First-principles data

Task: estimate the DFT (r2SCAN) result for the (115) face of Ta3Nb2B6 (space group No. 38).
Answer: surface energy per unit area 3.2 J/m2

Q: What does DFT (r2SCAN) give for CePd2Si2 (space group No. 139)?
A: The electronic density of states at the Fermi level N(E_F) is 0.63 per eV per atom.

Task: estimate the GW (G0W0@r²SCAN) result for Li3Ba2NbN4 (space group No. 15).
Answer: calculated band gap 3.6 eV

Q: What does DFT (r2SCAN) give for the (100) face of SiSe (space group No. 14)?
A: The surface ionization potential (IP) is 4.9 eV.

Task: estimate the DFT (r2SCAN) result for Ba3GaN3 (space group No. 176).
Answer: percent change in lattice parameter a per 1% change in volume 0.45 and per cent change in c-axis length for a unit-cell volume change of 1 per cent 0.11

Task: estimate the r²SCAN+rVV10 with HSE06 band edges result for O on Ge's site in Sr3GeO (space group Pnma) (remark: further charges may be stable).
Answer: number of unpaired electrons in the +1 charge state 1 and number of unpaired electrons in the 0 charge state 0.00

Task: estimate the r²SCAN+rVV10 result for B1 NdSb(100) deposited on monoclinic Ba3P14(010) (remark: this method failed a lab check: work of separation).
Answer: ideal work of separation (W_sep) 0.48 J/m2

Task: estimate the r²SCAN+rVV10 result for K2SrGeCl6 (space group No. 146).
Answer: formation energy -2.0 eV atom⁻¹

Task: estimate the CAM-B3LYP result for RuIn3 (space group P42/mnm) (+3% biaxial strain in the (110) plane, other dimensions held).
Answer: calculated minimum direct band gap 3.163 eV

Q: What does DFT (r2SCAN) give for CaPt3Ge (space group P4mm)?
A: The density of states at the Fermi energy including spin-orbit interaction is 0.24 per eV per atom.

Q: What does hybrid DFT (HSE06) give for Fr2AsOCl4F (space group No. 107)?
A: The calculated minimum direct band gap is 3.568 eV.

Q: What does DFT (r2SCAN) give for SrMgPd (space group No. 189)?
A: The shortest Mg–Pd bond length is 2.84 angstrom and the shortest Sr–Pd bond length is 3.18 angstrom.

Task: estimate the r²SCAN+rVV10 result for YPSe2S2 (space group P-1).
Answer: average Bader volume per Y atom 15.1 Å³, average Bader volume per P atom 12.0 Å³, average Bader volume per Se atom 32.0 Å³ and average Bader volume per S atom 29.2 Å³

Task: estimate the DFT (r2SCAN) result for Sc4GaC2Bi (space group No. 187).
Answer: calculated E_g (with SOC) 0.00 eV

Task: estimate the r²SCAN with HSE06 band edges result for Mg_{Nd} in NdMoO4Br (space group No. 2) (atomic position 2i: 0.14, 0.13, 0.73) (remark: further charges may be stable).
Answer: ZPL position for electron capture by a center of charge 0 1.57 eV, lattice relaxation energy for electron capture by the 0 charge state 1.16 eV, average phonon energy for electron capture in charge state 0 26 meV, HR factor S, lower limit (e⁻ capture, charge state 0) 43.6 and classical electron capture barrier ΔE_b (initial charge 0) 0.04 eV

Task: estimate the HSE06 with spin–orbit coupling result for electrons in SrCaMgAsP (space group Cmc21).
Answer: Seebeck coefficient S at T = 900 K and doping concentration 1e+18 cm⁻³ -546 μV K⁻¹, Seebeck coefficient S at T = 900 K and doping concentration 1e+19 cm⁻³ -350 μV K⁻¹, Seebeck coefficient S at T = 900 K and doping concentration 1e+20 cm⁻³ -171 μV K⁻¹ and Seebeck coefficient S at T = 900 K and doping concentration 1e+21 cm⁻³ -76 μV K⁻¹